Computed values

According to r2SCAN with spin–orbit coupling, holes in anatase-type tantalum oxynitride has a highest power factor over relaxation time (with a coefficient of at least 100 microvolt per K, 600 K) of 24 ×10¹⁰ W/(m K² s). At the r2SCAN+U+rVV10 level, K2MnBr6 (P21/c) shows a magnetisation of 0.13 T. According to r2SCAN, Cu2ZnSiSe4 (I-42m) (at 600 K) has a frequency below which heat is carried in 100 nm grains (50%) of 41 cm-1 and a frequency below which heat is carried in 100 nm grains (90%) of 91 cm-1. According to r2SCAN, TmPt2Si (Pnma) has a mean interband ε2 from 800 to 2500 nm of 23. According to HSE06, LiGeTe2 (P-1) has a calculated band gap of 1.0 eV. At the r2SCAN+rVV10 level, cesium triiodide (Pnma) shows a highest phonon frequency of 163 cm-1, a highest longitudinal phonon frequency at gamma of 163 cm-1, a mean phonon frequency of 64 cm-1, a Debye temperature of the mean phonon frequency of 123 K, a widest phonon gap of 27 cm-1 and a zero point energy of 11.9 meV/atom. At the r2SCAN+U and HSE06 level, Mg3Cr2O8 (C2221) shows a static dielectric constant of 11. At the r2SCAN level, ScTi2Co2 (I4/mmm) shows a wavelength (dip in reflectance) of 480 nm and a reflectance (dip in reflectance) of 50 %. According to r2SCAN, EuBN2 (R-3c) has a colour CIELAB (L*) of 44, a colour CIELAB (a*) of -9, a colour CIELAB (b*) of 8 and a colour CIELAB (C*) of 12. At the HSE06+D3(BJ) level, C4H4I2ZnN2 (Imma) (at 6 GPa) shows a calculated band gap of 1.8 eV. According to r2SCAN, LaB2C2 (I4/mcm) has an interband ε2 (0.5 eV) of 2.4, an interband ε2 (0.75 eV) of 0.79, an interband ε2 (1 eV) of 0.52, an interband ε2 (1.25 eV) of 0.81, an interband ε2 (1.5 eV) of 2.0 and an interband ε2 (2 eV) of 6.1. According to r2SCAN, europium orthotantalate (C2/c) (at 300 K) has a median free path (heat carriers) of 23 nm, a median speed (heat carriers) of 2.6 km/s and a median lifetime (heat carriers) of 8.0 ps. At the HSE06 level, Rb2CdSbH (P21/m) shows a calculated band gap of 2.1 eV. At the r2SCAN level, FeCo2 (Cmmm) shows a reflectance (450 nm) of 52 %, a reflectance (550 nm) of 53 %, a reflectance (633 nm) of 52 % and a reflectance (650 nm) of 52 %. According to r2SCAN shifted to the HSE06 gap, Al2GeS4 (Cccm) has an onset of direct absorption at 1 per μm of 3.17 eV, a calculated onset above band gap of 0.25 eV, an onset of direct absorption at 10 per μm of 3.26 eV, a direct absorption at 589 nm of 0.00 per μm and an efficiency of an ideal solar cell 0.5 μm thick by direct absorption of 3.1 %. At the LDA level, RbBaMn4As4 (P4/mmm) (compare: elements) shows a volume in LDA of 19.85 Å³ per atom, a formation energy in LDA of -0.388 eV per atom and a largest moment on an atom in LDA of 2.25 μB. At the r2SCAN shifted to the HSE06 gap level, LiScGe2O6 (P21/c) shows a refractive index at long wavelengths of 1.78, an electronic permittivity of 3.17, a refractive index at 589 nm of 1.80, a birefringence at long wavelengths of 0.008, a birefringence at 589 nm of 0.010 and a Abbe number of 48. At the CHGNet 0.3.0 (machine-learned potential) level, Mg3SnS4 (P4/mmm) (+3.6% shear strain between [100] and [001]) shows a lowest optical phonon at the zone centre (negative if imaginary) of -25.13 cm⁻¹. According to r2SCAN, La3Cu2S6 (I4/mmm) has a daylight through a 10 nm film of 71 %, a width of hyperbolic range of 0.78 eV and a mean interband ε2 from 800 to 2500 nm of 0.24. At the r2SCAN level, MgHfRuPt (F-43m) shows a calculated band gap of 0.0 eV. At the r2SCAN level, C and Ti on each other's sites in Ti6C5 (C2/m) (charge: 0) (remark: ends as another defect, in which an exchanged atom lies far from the site that it was given) shows an energy to exchange two nearby atoms of 12.33 eV. At the r2SCAN with spin–orbit coupling level, Li2Ca2US6 (C2/m) shows a r2SCAN gap with the coupling of 1.09 eV. According to r2SCAN shifted to the HSE06 gap, K2SnAs2O6 (P-3m1) has a refractive index at 589 nm (across c) of 1.89 and a refractive index at 589 nm (along c) of 1.78. According to r2SCAN with HSE06 band edges, Si_C in calcium carbide (I4/mmm) (in the growth that favours it most) (remark: further charges may be stable) has a formation energy with Fermi level in mid gap of -0.47 eV.